Calculated properties

We ran PBEsol on Sr2Ag2Al (space group Immm) and found that its volume of the unit cell (10 atoms) is 262.0 Å³.
We ran r2SCAN on CoNi₂Cu (space group No. 166) and found that its unit cell volume (hexagonal axes) is 129.3 Å³ and its number of atoms in the cell is 12.
When WGa (space group No. 227) is calculated with r2SCAN, the conventional cell volume (16 atoms) is 243.7 Å³.
When ZnIn2GeO6 (space group R3) is calculated with r2SCAN, the unit-cell volume (hexagonal axes, Z = 3) is 337.1 Å³.
When ScSiTe (space group No. 129) is calculated with r²SCAN+rVV10, the unit-cell volume (6 atoms) is 127.0 Å³.
When Ni₂CuSn (space group No. 156) is calculated with MACE-MPA-0 (machine-learned potential), the cell volume V is 160.6 Å³ and the number of formula units Z is 3.
We ran r2SCAN on La₃Pt₄Si₄ (space group No. 71) and found that its cell volume V is 449.5 Å³ and its number of atoms in the cell is 22.
When W₃Ag (space group No. 221) is calculated with PET-MAD-S 1.6 (machine-learned potential), the conventional cell volume (Z = 1) is 62.83 Å³ and the volume per atom is 15.71 Å³.
When PtSbTe (space group No. 198) is calculated with r2SCAN, the cell volume (12 atoms) is 288.1 Å³.
When Nb₂Co₂Cu (space group No. 127) is calculated with HSEsol, the unit-cell volume is 134.1 Å³, the number of atoms in the cell is 10 and the volume per atom is 13.41 Å³.
When Sc₃MgAg₂ (space group No. 123) is calculated with HISS, the unit cell volume is 128.4 Å³, the number of formula units Z is 1 and the volume per atom is 21.40 Å³.
We ran r²SCAN+D3(BJ) on Sb₄Se₄BrCl₃ (space group No. 156) and found that its unit cell volume (12 atoms) is 343.6 Å³.